First-principles data

Q: What does r2SCAN give for intermetallic Cr5Pt [Cmmm, #65] (remark: doubtful; another spin order may be lower)?
A: The net moment is 3.90 μB per formula unit.